Computed values

WMoSTe$_2$Se (Pm) was studied in r2SCAN+D3(BJ), where its mixing energy relative to WMoSSe$_3$ and WMoSTe$_3$ in the Pm structure equals 2.656 meV atom⁻¹.